{"compound": "MgPd6Sb2", "space_group": "P-62m", "method": "DFT-r2SCAN", "energy above hull (E_hull) [meV atom⁻¹]": 62, "cohesive energy (E_coh) [eV/atom]": 3.96, "Fermi-level density of states [per eV per atom]": 0.35, "bare Sommerfeld coefficient [mJ/(mol K²)]": 7.29, "D_calc [g/cm^3]": 10.07, "ΔHf (incl. SOC) [eV/atom]": -0.463}
{"compound": "NbFeIr6", "space_group": "P-6m2", "method": "PBEsol+DMFT", "remark": "not the ground state", "electronic specific heat coefficient Cel/T [mJ/(mol K²)]": 40.392}
{"compound": "Y5Co4Si10", "space_group": "P4/mbm", "method": "DFT-r2SCAN", "energy above hull (E_hull) [meV atom⁻¹]": 60, "cohesive energy (E_coh) [eV/atom]": 5.21, "Fermi-level density of states [per eV per atom]": 0.43, "bare Sommerfeld coefficient [mJ/(mol K²)]": 19.2, "D_calc [g/cm^3]": 5.13}
{"compound": "SrIrAgGe", "space_group": "P4/nmm", "method": "DFT-r2SCAN", "energy above hull (E_hull) [meV atom⁻¹]": 87, "cohesive energy (E_coh) [eV/atom]": 4.39, "Fermi-level density of states [per eV per atom]": 0.43, "bare Sommerfeld coefficient [mJ/(mol K²)]": 4.00, "D_calc [g/cm^3]": 8.34, "ΔHf (incl. SOC) [eV/atom]": -0.460}
{"compound": "Nb2VW", "space_group": "P4/mmm", "method": "DFT-r2SCAN", "energy above hull (E_hull) [meV atom⁻¹]": 58, "cohesive energy (E_coh) [eV/atom]": 6.38, "Fermi-level density of states [per eV per atom]": 0.82, "bare Sommerfeld coefficient [mJ/(mol K²)]": 7.76, "D_calc [g/cm^3]": 10.55, "ΔHf (incl. SOC) [eV/atom]": 0.001}
{"compound": "Ba7In2P2", "space_group": "Cmmm", "method": "DFT-r2SCAN", "energy above hull (E_hull) [meV atom⁻¹]": 65, "cohesive energy (E_coh) [eV/atom]": 3.09, "Fermi-level density of states [per eV per atom]": 0.49, "bare Sommerfeld coefficient [mJ/(mol K²)]": 12.6, "D_calc [g/cm^3]": 4.47}
{"compound": "Ni4PtAl", "space_group": "C2/m", "method": "DFT-r2SCAN", "energy above hull (E_hull) [meV atom⁻¹]": 65, "cohesive energy (E_coh) [eV/atom]": 4.98, "Fermi-level density of states [per eV per atom]": 0.90, "bare Sommerfeld coefficient [mJ/(mol K²)]": 12.66, "D_calc [g/cm^3]": 10.74, "ΔHf (incl. SOC) [eV/atom]": -0.327}
{"compound": "ordered Sc0.5In0.5N", "space_group": "Cmmm", "method": "DFT-r2SCAN", "lowest ω_opt(Γ) (< 0 if imaginary) [cm-1]": 115.9, "isotropically averaged linear thermal expansion coefficient (TEC) at 300 K [×10⁻⁶ K⁻¹]": 8.827, "average Grüneisen parameter at 300 K": 1.903, "Cp at 300 K [J/(mol K)]": 40.70, "entropy (298.15 K) [J/(mol K)]": 39.90}